DFT results

α-cadmium chromate by r2SCAN+rVV10 => volume of the unit cell 336.0 Å³, number of atoms in the cell 24
Nb₅As₂I₈ [C2/m] by r2SCAN+rVV10 => unit-cell volume 946.2 Å³, number of formula units Z 2
ordered Mg₂Sn₀.₅Ge₀.₅O₄ [P3m1] by rigid-ion Morse (force field) => volume of the conventional unit cell (14 atoms) 167.2 Å³
Sc3TiAl2O9 [P-3m1] by MACE-MPA-0 (machine-learned potential) => unit cell volume (15 atoms) 157.4 Å³, volume per atom 10.49 Å³
ordered W₀.₅Mo₀.₅O₂ [P1̄] by DFT-HSE06 => unit cell volume 134.2 Å³, number of atoms in the cell 12, volume per atom 11.18 Å³
Y₂SiWO₈ [I4̄] by DFT-PBEsol => cell volume (Z = 2) 275.0 Å³
Tl₃Fe [P4₂/mnm] by DFT-r2SCAN => unit-cell volume 400.1 Å³, number of atoms in the cell 16
AlBaGe [P6̄m2] by DFT-PBEsol => volume of the conventional unit cell 82.46 Å³, number of atoms in the cell 3
Sn₄WTi [Fdd2] by DFT-PBE => unit cell volume 1056 Å³, number of atoms in the cell 48
Chevrel-phase Mo₃CoS₄ [P1̄] by DFT-PBEsol => cell volume (Z = 2) 254.1 Å³
SnSi₄C₅ [I4̄m2] by GFN1-xTB (tight binding) => cell volume 233.2 Å³, number of formula units Z 2, volume per atom 11.66 Å³
Ba2NpAmO6 [C2/m] by r2SCAN+U => conventional cell volume 339.4 Å³, number of formula units Z 2
LuRuH3 [Pm-3m] by DFT-r2SCAN => unit cell volume (5 atoms) 46.15 Å³
BiY₄LiS₈ [R3m] by r2SCAN+rVV10 => conventional cell volume (hexagonal axes, Z = 3) 1088 Å³
D022 niobium trialuminide [I4/mmm] by vdW-DF-cx => conventional cell volume 127.5 Å³, number of atoms in the cell 8, volume per atom 15.94 Å³
Sn₂HfF₈ [C2/m] by r2SCAN+rVV10 => unit-cell volume (Z = 2) 366.1 Å³
BiIn₂LiI₆ [R3] by DFT-r2SCAN => volume of the conventional unit cell (hexagonal axes, Z = 3) 1368 Å³
S₃Br [P1̄] by r2SCAN+rVV10 => unit cell volume 208.0 Å³, number of formula units Z 2
In₁₂Ni₄Ba [Im3̄] by DFT-PBE => unit cell volume 907.5 Å³, number of formula units Z 2
Ba2SrZrSn2O9 [P3m1] by rigid-ion Morse (force field) => unit-cell volume (15 atoms) 211.7 Å³
Y₂PCl₃ [P4/mmm] by PET-MAD-S 1.6 (machine-learned potential) => unit cell volume (6 atoms) 162.9 Å³, volume per atom 27.15 Å³
AgLiSb₂O₄ [Pm] by DFT-r2SCAN => unit cell volume (Z = 1) 125.8 Å³, volume per atom 15.73 Å³
GaAuAg₂F₆ [C2/m] by DFT-r2SCAN => unit cell volume (Z = 2) 279.7 Å³
Ti2Te2S [R-3m] by r2SCAN+rVV10 => unit-cell volume (hexagonal axes) 331.2 Å³, number of atoms in the cell 15